Simulation summary

defect chalcopyrite cadmium gallium selenide (I-4) | DFT (PBEsol) | volume of the conventional unit cell (Z = 2) 353.8 Å³